[HSE12s+SOC] LaPdGaAl2(100) [Imm2], 8.6 Å film: computed energy gap = 0.00 eV
[HSE] hexagonal GaN, phosphorus substitutional on nitrogen neighboring a silicon substitutional on gallium (PN–SiGa): net spin magnetic moment m_s at defect charge +1 = 0 μB